1. tetragonal La1 Mg2 N1 Sn1 in P4/mmm: r2SCAN plasma frequency 1.81 eV, rms Fermi velocity 6.33 ×10⁵ m/s, resistivity times mean free path 99.9 ×10⁻¹⁶ Ω m², lowest plasma frequency 0.98 eV, highest plasma frequency 2.11 eV, resistivity times mean free path along best axis 76.5 ×10⁻¹⁶ Ω m²
2. tetragonal Cl6 Rh2 Se9 in I41/a: r2SCAN+rVV10 shear modulus 9 GPa, Young's modulus 24 GPa